DFT results

Calculations on Sb2Se (P2/m, No. 10) with r²SCAN+rVV10 yield a wavelength (dip in reflectance) of 640 nm and a reflectance (dip in reflectance) of 72 %.
With r2SCAN meta-GGA, we obtain for Cu4GaZn5 (C2/m, No. 12) a mean Bader charge (Cu) of -0.20 e, a mean Bader charge (Zn) of 0.12 e and a mean Bader charge (Ga) of 0.20 e.
Calculations on Sb substituting for Bi in Bi6TeO12 (R-3) (1 in 12) with HSE06 hybrid DFT yield a substitution energy of -0.20 eV.
With r²SCAN+rVV10, we obtain for Au3Sn2Bi3 (Cmcm) a calculated band gap of 0.00 eV.
Calculations on a Ni/3C-SiC(001) Schottky junction with r2SCAN meta-GGA yield an interface energy of 1.16 J/m².
With HSE06+SOC, we obtain for electrons as charge carriers in chalcopyrite zinc germanium arsenide a Seebeck coefficient at 300 K (doping 1e+18 per cm³) of -152 μV/K, a Seebeck coefficient at 300 K (doping 1e+19 per cm³) of -77 μV/K and a Seebeck coefficient at 300 K (doping 1e+20 per cm³) of -84 μV/K.
Calculations on an electron trapped by its own lattice distortion in CaO3Sr2 (P-3m1, No. 164) with r2SCAN meta-GGA (remark: no self-trapped carrier was found) yield a trapping energy of 0.00 eV.
Calculations on CsKAu2Cl8 (C2) (+3% shear strain between [010] and [001]) with PET-MAD-S 1.6+D3(BJ) (machine-learned potential) yield an energy relative to the unstrained cell of 0.934 meV/atom and a shear stress of 0.334 GPa.